Calculated properties

Task: estimate the r²SCAN+rVV10 result for Rb2PtSnSe4 (space group I4/mcm).
Answer: compression modulus 27 GPa

Task: estimate the revTPSS result for 2H-MoSe2.
Answer: compression modulus 33 GPa
In experiments on it, the bulk modulus is 45.7 GPa.

Task: estimate the r2SCAN meta-GGA result for Cl3La3O6W (space group P6_3/m, hexagonal).
Answer: compression modulus 98 GPa

Task: estimate the r2SCAN meta-GGA result for ZrRh2 (space group Pnma).
Answer: compression modulus 203 GPa

Q: What does r2SCAN meta-GGA give for CoCuPd6 (space group Fm-3m, cubic)?
A: The compression modulus is 175 GPa.

Task: estimate the r2SCAN meta-GGA result for AuGaLaY (space group F-43m, cubic).
Answer: compression modulus 71 GPa

Q: What does r²SCAN+rVV10 give for AsBrCaMg (space group R-3m, rhombohedral)?
A: The compression modulus is 30 GPa.

Task: estimate the r²SCAN+rVV10 result for In2MoO4(TeO3)2 (space group P21/c).
Answer: compression modulus 60 GPa